First-principles data

r2SCAN with HSE06 band edges predicts that a Pb-on-Bi substitution in monoclinic BiCdS2Br in C2/m (growth conditions giving the lowest defect formation energy) (remark: further charges may be stable) has a formation energy with Fermi level in mid gap of 0.47 eV.

r2SCAN with HSE06 band edges predicts that a vacancy on the O sublattice in pabstite (BaSnSi3O9) (6k site at (0.42, 0.28, 0.25), growth conditions most favorable to the defect) (remark: further charges may be stable) has a formation energy with Fermi level in mid gap of 2.91 eV.

r2SCAN with HSE06 band edges predicts that Ge on P's site in skutterudite IrP3 in Im-3 (in the growth that favours it most) has a formation energy with Fermi level in mid gap of -0.21 eV.

r2SCAN with HSE06 band edges predicts that a Cl-on-O substitution in orthorhombic SrVO2(SeO3)F in Pbca (8c site (0.13, 0.61, 0.39), most favorable growth conditions for this defect) has a formation energy with Fermi level in mid gap of 1.38 eV.

r2SCAN+rVV10 with HSE06 band edges gives Ge on Se's site in Sc2GeSe4 in Fd-3m (in the growth that favours it most) a formation energy with Fermi level in mid gap of 2.54 eV.

r2SCAN with HSE06 band edges gives a vacancy on the As sublattice in orthorhombic Mg2AsN3 in Cmc21 (reservoirs: phases into which the host would decompose) (remark: further charges may be stable) a formation energy with Fermi level in mid gap of 5.38 eV.

r2SCAN+rVV10 with HSE06 band edges gives an O-on-I substitution in FeOCl-type TiNI (reservoirs: phases into which the host would decompose) a formation energy with Fermi level in mid gap of 1.24 eV.

r2SCAN with HSE06 band edges gives a Na-on-Sr substitution in tetragonal Li2SrGeS4 in I-42m (growth conditions giving the lowest defect formation energy) a formation energy with Fermi level in mid gap of -0.15 eV.